{"compound": "Pd2Sn2Sr", "space_group": "P21/m, #11", "method": "DFT (r2SCAN)", "energy above hull [meV/atom]": 0.0, "cohesive energy [eV/atom]": 4.05, "states at Fermi level [per eV per atom]": 0.48, "unenhanced Sommerfeld coefficient [mJ/(mol K²)]": 5.65, "density [g/cm³]": 7.67, "formation energy with spin-orbit coupling [eV/atom]": -0.743}
{"compound": "MgRh4Y", "space_group": "F-43m, #216", "method": "DFT (r2SCAN)", "energy above hull [meV/atom]": 1, "cohesive energy [eV/atom]": 5.15, "states at Fermi level [per eV per atom]": 0.64, "unenhanced Sommerfeld coefficient [mJ/(mol K²)]": 9.12, "density [g/cm³]": 8.67}